{"formula": "Ca2Au2Pb", "sg": "P4/mbm", "case": "(100) surface, top layer Pb, then Au", "xc": "r2SCAN", "work function [eV]": 4.06}
{"formula": "BaMg5Sn2", "sg": "Immm", "case": "(121) surface", "xc": "r2SCAN", "work function [eV]": 3.60}
{"formula": "SrPd2In", "sg": "P6_3/mmc", "case": "(0001) surface", "xc": "r2SCAN", "work function [eV]": 2.08}
{"formula": "CaPtGa2", "sg": "Cmcm", "case": "(010) surface, ending in Ca over 2 Ga", "xc": "r2SCAN", "work function [eV]": 2.75}